First-principles data

Compound & Symmetry & Method & Volume of the conventional unit cell (Z = 2) [Å³] \\
\hline
ZrTa2W2C5 & Imm2 & PBEsol & 219.0 \\